| compound | space group | method | remark | result |
|---|---|---|---|---|
| Sr4Rh2Au2CN | I4/mmm, no. 139 | DFT (PBEsol) | - | cell volume 433.3 Å³; number of formula units Z 2; volume per atom 21.66 Å³ |
| Li6CuB4O10 | P-1, no. 2 | DFT (r2SCAN) | - | cell volume V 198.7 Å³; number of formula units Z 1 |
| Mg4ON2 | Fd-3m, no. 227 | r2SCAN+rVV10 | - | volume of the unit cell (56 atoms) 679.8 Å³; volume per atom 12.14 Å³ |
| Hf3Mo | Immm, no. 71 | r2SCAN+SOC | - | unit cell volume (8 atoms) 162.8 Å³; volume per atom 20.35 Å³ |
| zinc-blende BP | F-43m | TM | - | unit cell volume (Z = 4) 91.74 Å³; volume per atom 11.47 Å³ |
| wurtz-stannite Ag2CdSnS4 | - | DFT (r2SCAN) | - | conventional cell volume 393.4 Å³; number of formula units Z 2 |
| Mg2Pb | Fm-3m | rev-vdW-DF2 | - | conventional cell volume 325.4 Å³; number of formula units Z 4; volume per atom 27.12 Å³ |
| Na2ZnGeTe4 | I-4, no. 82 | DFT (r2SCAN) | - | cell volume (Z = 2) 538.1 Å³ |
| TiTaSi4 | F222, no. 22 | DFT (PBE) | - | volume of the unit cell (24 atoms) 346.1 Å³ |
| Fe3CoZr2O8 | C2/c, no. 15 | PBE+U | - | unit cell volume 698.3 Å³; number of atoms in the cell 56 |
| Heusler TiNi2Ga | Fm-3m | DFT (PBEsol) | - | volume of the conventional unit cell (16 atoms) 196.0 Å³ |
| MgAgZn2Te4 | Ama2 | DFT (r2SCAN) | - | cell volume 975.7 Å³; number of atoms in the cell 32; volume per atom 30.49 Å³ |
| VSnS4 | P21/c | DFT (r2SCAN) | doubtful | cell volume (12 atoms) 236.0 Å³ |
| LaH2F | P6_3mc, no. 186 | PET-MAD-S 1.6 (machine-learned potential) | - | conventional cell volume (Z = 2) 101.2 Å³ |
| ZrIn | P4/mmm, no. 123 | DFT (r2SCAN) | - | volume of the unit cell (2 atoms) 43.88 Å³ |
| Li3AlGeO5 | Pna2_1, no. 33 | DFT (r2SCAN) | - | unit-cell volume (40 atoms) 412.8 Å³ |
| Na3NO4 | Pbca, no. 61 | DFT (r2SCAN) | - | cell volume V (64 atoms) 738.6 Å³ |
| Tl2PtSiS4 | I4/mcm | r2SCAN+rVV10 | - | unit cell volume 740.8 Å³; number of atoms in the cell 32 |
| Mn2CoGe | F-43m, no. 216 | DFT (PBEsol) | doubtful | unit-cell volume (Z = 4) 180.2 Å³ |
| LiWN2H3 | P-6m2, no. 187 | vdW-DF3-opt2 | - | cell volume V (7 atoms) 64.05 Å³; volume per atom 9.150 Å³ |
| PbSn2O3 | P2_1/m, no. 11 | rev-vdW-DF2 | - | cell volume V 226.0 Å³; number of formula units Z 2; volume per atom 18.83 Å³ |
| NbRuAs | Pnma, no. 62 | DFT (r2SCAN) | - | conventional cell volume 183.7 Å³; number of formula units Z 4 |
| HfSnSe4 | I-4, no. 82 | DFT (PBEsol) | - | volume of the unit cell (Z = 2) 362.7 Å³ |
| fluorite-type AuAl2 | - | DFT-LDA | - | cell volume (Z = 4) 212.7 Å³ |
| KBiTi2O6 | Pmm2, no. 25 | DFT (PBEsol) | - | unit cell volume (10 atoms) 128.1 Å³ |
| Nb2Mo4IrPt | Pm, no. 6 | DFT (r2SCAN) | - | unit-cell volume (Z = 1) 127.9 Å³ |
| ZrSSe | P3m1 | optB88-vdW | - | cell volume 73.21 Å³; number of atoms in the cell 3 |
| RuPtPdSi3 | P4mm, no. 99 | DFT-LDA | - | unit cell volume (6 atoms) 79.90 Å³ |
| Pt2Cu3 | R-3m | vdW-DF-C09 | - | volume of the unit cell (hexagonal axes) 197.2 Å³; number of formula units Z 3; volume per atom 13.15 Å³ |
| TiPt2S6 | R-3, no. 148 | rev-vdW-DF2 | - | unit cell volume (hexagonal axes) 515.0 Å³; number of formula units Z 3; volume per atom 19.08 Å³ |
| Zr2TiTe6 | P-3m1, no. 164 | BEEF-vdW | - | cell volume (Z = 1) 276.5 Å³; volume per atom 30.72 Å³ |
| BaPtSb | P6_3/mmc, no. 194 | DFT (r2SCAN) | - | cell volume V 179.3 Å³; number of formula units Z 2 |